Computed values

We ran r2SCAN+rVV10 on amorphous Si51B32Ge17 oxide (remark: a learned potential made the glass; the cells have voids) and found that its P-wave velocity V_P is 4.56 km s⁻¹ and its shear sound velocity is 2.68 km s⁻¹.
We ran r2SCAN meta-GGA on zirconium titanium oxide (Zr5Ti7O24) (P2, monoclinic) and found that its hole Fröhlich parameter α_h is 3.16, its h⁺ polaron binding energy is 241 meV and its averaged LO-phonon energy E_LO is 73 meV.
We ran r2SCAN+rVV10 on I4/mmm BaO2(001) on Pnma YScO3(100) and found that its interfacial work of separation is 0.80 J/m^2, its shortest nearest-neighbour distance across the interface is 2.32 Å and its interface dipole (ID) is -0.89 eV.
We ran r2SCAN+rVV10 on HfGeO4(001) covered by Sn(100) (remark: this method failed a lab check: a work of adhesion's change between two substrates) and found that its interfacial work of separation is 0.38 J/m^2, its adhesion work (no more than twice the surface energy of the metal) is 0.38 J/m^2 and its contact angle θ is 111 deg.